crystal & symmetry & functional & unit cell volume (Z = 1) [Å³] & volume per atom [Å³] \\
\hline
Au$_2$CuSn & #99 & MS2 & 68.32 & 17.08 \\